First-principles data

compound, space group, system, functional, remark, result, lab value
ZrVRh6, "P4/mmm, #123", -, r2SCAN, -, energy above hull 3 meV/atom; cohesive energy 5.95 eV/atom; states at Fermi level 0.61 per eV per atom; unenhanced Sommerfeld coefficient 11.44 mJ/(mol K²); density 11.02 g/cm³, -
Ca3BiO6, "R-3, #148", -, r2SCAN, -, isochoric heat capacity (50 K) 33 J/(mol K); isochoric heat capacity (100 K) 95 J/(mol K); isochoric heat capacity (200 K) 176 J/(mol K); isochoric heat capacity (298 K) 209 J/(mol K); isochoric heat capacity (600 K) 238 J/(mol K); isochoric heat capacity (1000 K) 245 J/(mol K), -
amorphous Hf63Ti19Al18 oxide, -, -, r2SCAN+rVV10, a learned potential made the glass, vibrational entropy at 300 K 2.23 k_B per atom; zero-point energy 72.6 meV/atom, -
MgNi6In6, "Immm, #71", -, r2SCAN, -, energy above hull 66 meV/atom; cohesive energy 3.54 eV/atom; states at Fermi level 0.40 per eV per atom; unenhanced Sommerfeld coefficient 12.3 mJ/(mol K²); density 8.48 g/cm³, -
Ag2FeF6, "P4_2/mnm, #136", -, r2SCAN+U, -, energy above hull 24 meV/atom; states at Fermi level 0.42 per eV per atom; unenhanced Sommerfeld coefficient 8.82 mJ/(mol K²); density 5.03 g/cm³, -
La2CoPd3Ge4, "P4mm, #99", -, r2SCAN, -, energy above hull 16 meV/atom; cohesive energy 4.82 eV/atom; states at Fermi level 0.61 per eV per atom; unenhanced Sommerfeld coefficient 14.4 mJ/(mol K²); density 8.41 g/cm³, -
Ta2CrRuN2, P4mm, -, PBEsol+DMFT, -, electronic heat capacity coefficient γ 23.196 mJ/(mol K²), -
Ti2PtZn2, I4/mmm, -, r2SCAN, -, energy above hull 73 meV/atom; cohesive energy 4.12 eV/atom; states at Fermi level 0.42 per eV per atom; unenhanced Sommerfeld coefficient 4.90 mJ/(mol K²); density 9.27 g/cm³; formation energy with spin-orbit coupling -0.517 eV/atom, -
amorphous FeCoB (atomic ratio Fe:Co:B = 81:9:10), -, -, r2SCAN, a learned potential made the glass, vibrational entropy at 300 K 3.24 k_B per atom; zero-point energy 42.9 meV/atom, -
Mg5Ni2Ga12, "Cmmm, #65", -, r2SCAN, -, energy above hull 62 meV/atom; cohesive energy 2.90 eV/atom; states at Fermi level 0.30 per eV per atom; unenhanced Sommerfeld coefficient 13.5 mJ/(mol K²); density 5.61 g/cm³, -
GdIrBN, "P4/nmm, #129", -, r2SCAN, -, energy above hull 0.0 meV/atom; cohesive energy 6.78 eV/atom; states at Fermi level 0.13 per eV per atom; unenhanced Sommerfeld coefficient 1.24 mJ/(mol K²); density 11.81 g/cm³; formation energy with spin-orbit coupling -1.250 eV/atom, -
Ni2CuTe6, "C2/m, #12", -, PBEsol+DMFT, -, electronic heat capacity coefficient γ 12.636 mJ/(mol K²), -
Fe2IrSi, "F-43m, #216", -, "r2SCAN, harmonic, at constant volume", -, harmonic heat capacity at 298 K by r2SCAN 90.0 J/(mol K), -
V2Pt3, "I4/mmm, #139", -, PBEsol+DMFT, -, electronic heat capacity coefficient γ 11.285 mJ/(mol K²), -
ordered CaHf0.5Ti0.5O3, "P2_1/c, #14", -, "r2SCAN, harmonic", -, ratio of the lowest phonon gap's upper edge to its lower (1 if there is no gap) by r2SCAN 1.33; zero-point energy by r2SCAN 62.3 meV per atom; vibrational entropy at 298 K by r2SCAN 99.0 J/(mol K), -
InB3O6, C2, -, "r2SCAN, harmonic, at constant volume", -, harmonic heat capacity at 298 K by r2SCAN 138 J/(mol K), -
Y4GaC2S, "P-6m2, #187", -, r2SCAN, -, energy above hull 112 meV/atom; cohesive energy 5.66 eV/atom; states at Fermi level 0.54 per eV per atom; unenhanced Sommerfeld coefficient 10.24 mJ/(mol K²); density 4.88 g/cm³, -
Fe2(SeO3)3, P63/m, -, r2SCAN+U, -, vibrational entropy (50 K) 27 J/(mol K); vibrational entropy (100 K) 83 J/(mol K); vibrational entropy (200 K) 197 J/(mol K); vibrational entropy (298 K) 293 J/(mol K); vibrational entropy (600 K) 500 J/(mol K); vibrational entropy (1000 K) 669 J/(mol K), Fe2(SeO3)3 (phase not stated): standard entropy 272.4 J/(mol K) (298 K)
Tl3PuBr2Cl6, C2/m, -, r2SCAN+rVV10, -, energy above hull 90 meV/atom; cohesive energy 3.22 eV/atom; states at Fermi level 0.53 per eV per atom; unenhanced Sommerfeld coefficient 15.1 mJ/(mol K²); density 5.26 g/cm³; formation energy with spin-orbit coupling -1.383 eV/atom, -
HfPdNiGa, "F-43m, #216", -, PBEsol, -, lowest optical phonon at the zone centre (negative if imaginary) 95.31 cm⁻¹; mean linear thermal expansion coefficient at 300 K 13.91 10⁻⁶/K; mean Grüneisen parameter at 300 K 2.655; heat capacity at constant pressure at 300 K 101.44 J/(mol K); entropy at 298.15 K 166.56 J/(mol K), -
Ti6CuTe2, "P-62m, #189", fixed Zr6CuTe2 cell, PBEsol+DMFT, -, electronic heat capacity coefficient γ 21.996 mJ/(mol K²), -
TcOI2, "Immm, #71", -, r2SCAN+rVV10, -, energy above hull 86 meV/atom; cohesive energy 3.79 eV/atom; states at Fermi level 0.58 per eV per atom; unenhanced Sommerfeld coefficient 5.44 mJ/(mol K²); density 6.13 g/cm³; formation energy with spin-orbit coupling -0.686 eV/atom, -
Ba2SnS4, P21/c, -, "r2SCAN, harmonic, at constant volume", -, harmonic heat capacity at 298 K by r2SCAN 163.1 J/(mol K), -
La8FeCu2, "C2/m, #12", -, r2SCAN, -, energy above hull 116 meV/atom; cohesive energy 3.94 eV/atom; states at Fermi level 0.92 per eV per atom; unenhanced Sommerfeld coefficient 23.8 mJ/(mol K²); density 6.25 g/cm³, -
Ru6Ga5Sb, "Immm, #71", -, r2SCAN, -, energy above hull 25 meV/atom; cohesive energy 4.83 eV/atom; states at Fermi level 0.66 per eV per atom; unenhanced Sommerfeld coefficient 18.6 mJ/(mol K²); density 10.66 g/cm³; formation energy with spin-orbit coupling -0.282 eV/atom, -
ScAgZn14, "Amm2, #38", -, r2SCAN, -, energy above hull 101 meV/atom; cohesive energy 1.76 eV/atom; states at Fermi level 0.30 per eV per atom; unenhanced Sommerfeld coefficient 11.2 mJ/(mol K²); density 7.30 g/cm³, -
Ni2AuIn, P4/mmm, -, r2SCAN, -, energy above hull 44 meV/atom; cohesive energy 3.88 eV/atom; states at Fermi level 0.24 per eV per atom; unenhanced Sommerfeld coefficient 2.28 mJ/(mol K²); density 12.41 g/cm³; formation energy with spin-orbit coupling -0.111 eV/atom, -
Ta3Rh, Pm-3n, -, r2SCAN, -, lowest optical phonon at the zone centre (negative if imaginary) 89.34 cm⁻¹; mean linear thermal expansion coefficient at 300 K 5.503 10⁻⁶/K; mean Grüneisen parameter at 300 K 1.660; heat capacity at constant pressure at 300 K 97.84 J/(mol K); entropy at 298.15 K 144.80 J/(mol K), -
BaSr4Pd, "C2/m, #12", -, r2SCAN, -, energy above hull 47 meV/atom; cohesive energy 2.42 eV/atom; states at Fermi level 0.67 per eV per atom; unenhanced Sommerfeld coefficient 9.42 mJ/(mol K²); density 3.35 g/cm³, -
FePd4Au3, "P4/mmm, #123", -, r2SCAN, -, energy above hull 0.0 meV/atom; cohesive energy 4.06 eV/atom; states at Fermi level 0.31 per eV per atom; unenhanced Sommerfeld coefficient 5.84 mJ/(mol K²); density 14.25 g/cm³; formation energy with spin-orbit coupling -0.146 eV/atom, -
Sr5CaRu3H18, "P3m1, #156", -, "r2SCAN, harmonic", -, ratio of the lowest phonon gap's upper edge to its lower (1 if there is no gap) by r2SCAN 1.66; zero-point energy by r2SCAN 139.3 meV per atom; vibrational entropy at 298 K by r2SCAN 381 J/(mol K), -
Co2CuIn2, "I4/mmm, #139", +1.2% [100] uniaxial strain, PBEsol+DMFT, -, electronic heat capacity coefficient γ 88.10 mJ/(mol K²), -